DFT results

Compound & Functional & Figure of merit zT at 300 K and optimal hole doping, with κ$_{l}$ from first principles \\
\hline
half-Heusler ThNiSn & derived from AMSET without the carriers' screening of phonons (r2SCAN's bands fitted to HSE06's, with spin-orbit coupling), and from the phonons' Boltzmann equation (r2SCAN+rVV10) & 0.236 \\